Formula	Symmetry	Method	Mean electron effective mass [electron masses]
K2SrCdSb2	P-4m2, tetragonal	HSE06 hybrid DFT	0.13